Task: estimate the DFT-r2SCAN result for Bi3La4Te [Cmmm].
Answer: unit cell volume 580.2 Å³ and number of atoms in the cell 16

Q: What does DFT-r2SCAN give for CCr2N2Ta [P3m1]?
A: The unit cell volume (6 atoms) is 54.95 Å³ and the volume per atom is 9.158 Å³.

Q: What does DFT-HSE06 give for Al4GaInP2Sb4 [Cm]?
A: The unit cell volume (24 atoms) is 646.8 Å³ and the volume per atom is 26.95 Å³.

Q: What does r²SCAN+rVV10 give for alpha-GeTe [R3m]?
A: The unit cell volume (hexagonal axes) is 163.0 Å³ and the number of atoms in the cell is 6.

Q: What does DFT-r2SCAN give for B4CScTi2 [R-3m]?
A: The unit cell volume (hexagonal axes) is 227.5 Å³, the number of formula units Z is 3 and the volume per atom is 9.480 Å³.

Q: What does DFT-r2SCAN give for AuBaPtSn2 [P4/nmm]?
A: The unit cell volume is 251.4 Å³, the number of atoms in the cell is 10 and the volume per atom is 25.14 Å³.

Task: estimate the r²SCAN+rVV10 result for Au2Bi2Cu3Ni [Amm2].
Answer: unit cell volume 274.6 Å³ and number of formula units Z 2

Task: estimate the DFT-PBEsol result for Hf2N5Ti3 [I4/mmm].
Answer: unit cell volume 205.3 Å³ and number of formula units Z 2